Simulation summary

1. InB3N3P (Amm2): DFT (PBEsol) cell volume per atom 14.3 Å³ per atom